| formula | space group | case | theory | result |
|---|---|---|---|---|
| YRh4Sn6 | I-42m | - | r²SCAN | atomic volume 21.1 Å³ per atom |
| AuSbTe | C2/c | - | r2SCAN+rVV10 | mean Au on-site force constant 110 N/m; mean Sb on-site force constant 111 N/m; mean Te on-site force constant 102 N/m |
| La₂AgAl₅ | Cmcm | - | r²SCAN | interband part of Im ε(ω) at a photon energy of 3 eV 17; interband part of Im ε(ω) at a photon energy of 5 eV 6.1 |
| MgSn2 | P-62m | Au substituting for Mg, 1 in 12 | r²SCAN | D(E) averaged from about 0.4 eV below to about 0.4 eV above EF 0.444 states/eV per atom |
| C₁₂H₂₂Br₂MgN₁₀O₆ | P1̄ | - | r2SCAN+rVV10 | C45 2.0 GPa; C46 0.3 GPa; C56 1.0 GPa |
| PuAu₂Zn₃ | P6/mmm | - | r²SCAN | 400–700 nm absorption cross section per volume of a sphere in water in the small-particle limit 22 μm²/μm³; 700–1350 nm absorption cross section per volume of a sphere in water in the small-particle limit 4.2 μm²/μm³ |
| C₁₂H₈F₂N₂O₂ | P1̄ | - | r2SCAN+rVV10 | E_above_hull 281 meV atom⁻¹; cohesive energy 5.26 eV atom⁻¹; mass per unit volume 1.67 g/cm^3 |
| MgYAu₂Cd₂ | P3̄m1 | +1% isotropic strain within the (0001) plane | HSE06 | lowest zone-centre optic mode frequency (negative when imaginary) 48.33 cm⁻¹ |